First-principles data

At the GGA-PBEsol level, Cs2TiSe3 (Cmcm) shows a unit cell volume of 808.0 Å³ and a number of atoms in the cell of 24.